r2SCAN run on Ga2SiSe (I-42d) finished: heat capacity at 50 K and constant volume = 28.0 J/(mol K), heat capacity at 100 K and constant volume = 57.2 J/(mol K), heat capacity at 200 K and constant volume = 82.0 J/(mol K), heat capacity at 298 K and constant volume = 90.8 J/(mol K), heat capacity at 600 K and constant volume = 97.2 J/(mol K), heat capacity at 1000 K and constant volume = 98.8 J/(mol K)
r2SCAN run on ZrRh2Ir (P4/mmm) finished: formation energy relative to the convex hull = 2 meV/atom, cohesive energy per atom = 6.69 eV atom⁻¹, DOS(EF) = 0.73 per eV per atom, band value of the electronic specific heat coefficient = 6.92 mJ/(mol K²), crystallographic density Dx = 13.3 g/cm^3, heat of formation with spin-orbit effects included = -0.758 eV atom⁻¹
r2SCAN run on TaIr2 (C2/m) finished: formation energy relative to the convex hull = 60 meV/atom, cohesive energy per atom = 8.06 eV atom⁻¹, DOS(EF) = 0.61 per eV per atom, band value of the electronic specific heat coefficient = 4.32 mJ/(mol K²), crystallographic density Dx = 20.43 g/cm^3, heat of formation with spin-orbit effects included = -0.667 eV atom⁻¹
r2SCAN run on PtBi2 crystal finished: volume change vs. the unreacted elements = -11.4 %, energy of formation ΔEf = -80.1 kJ/mol, reaction energy for formation from competing phases = -26.4 kJ/mol, Young's modulus of elasticity = 96.9 GPa, bulk modulus of elasticity = 90 GPa, modulus of rigidity = 37 GPa
r²SCAN+rVV10 run on a-Si0.738C0.262:H (39 at.% H, mass density 2.186 g cm⁻³) (remark: a learned potential made the glass; the alloy has partly unmixed) finished: S_vib at T = 300 K = 1.54 k_B per atom, zero-point energy (ZPE) = 161 meV/atom
r²SCAN, quasi-harmonic to first order, at constant pressure, with the electrons' part, if any run on Hf3ZrNb2Al2 (Pmmm) finished: heat capacity at constant pressure at 300 K (r2SCAN) = 194.4 J/(mol K)
r2SCAN run on Nb5Ru (Cmmm) finished: formation energy relative to the convex hull = 0.0 meV/atom, cohesive energy per atom = 6.59 eV atom⁻¹, DOS(EF) = 0.65 per eV per atom, band value of the electronic specific heat coefficient = 9.18 mJ/(mol K²), crystallographic density Dx = 9.15 g/cm^3
r2SCAN run on Ca2Sc2Sb2O (I4/mmm) finished: formation energy relative to the convex hull = 25 meV/atom, cohesive energy per atom = 4.61 eV atom⁻¹, DOS(EF) = 0.48 per eV per atom, band value of the electronic specific heat coefficient = 7.91 mJ/(mol K²), crystallographic density Dx = 4.48 g/cm^3, heat of formation with spin-orbit effects included = -1.735 eV atom⁻¹
r2SCAN run on CaYZn3 (Cmcm) finished: formation energy relative to the convex hull = 30 meV/atom, cohesive energy per atom = 2.47 eV atom⁻¹, DOS(EF) = 0.75 per eV per atom, band value of the electronic specific heat coefficient = 8.80 mJ/(mol K²), crystallographic density Dx = 4.85 g/cm^3
r2SCAN run on MoNiAs2 (P63/mmc) finished: formation energy relative to the convex hull = 0.0 meV/atom, cohesive energy per atom = 4.32 eV atom⁻¹, DOS(EF) = 0.32 per eV per atom, band value of the electronic specific heat coefficient = 3.04 mJ/(mol K²), crystallographic density Dx = 8.34 g/cm^3
r2SCAN run on Cs3AlGe2O7 (C2/c) finished: entropy of lattice vibrations at 50 K = 61 J/(mol K), entropy of lattice vibrations at 100 K = 143 J/(mol K), entropy of lattice vibrations at 200 K = 266 J/(mol K), entropy of lattice vibrations at 298 K = 359 J/(mol K), entropy of lattice vibrations at 600 K = 554 J/(mol K), entropy of lattice vibrations at 1000 K = 711 J/(mol K)
r2SCAN run on MnRhPtAl (I-4m2) finished: formation energy relative to the convex hull = 66 meV/atom, cohesive energy per atom = 5.38 eV atom⁻¹, DOS(EF) = 0.14 per eV per atom, band value of the electronic specific heat coefficient = 1.32 mJ/(mol K²), crystallographic density Dx = 11.23 g/cm^3, heat of formation with spin-orbit effects included = -0.884 eV atom⁻¹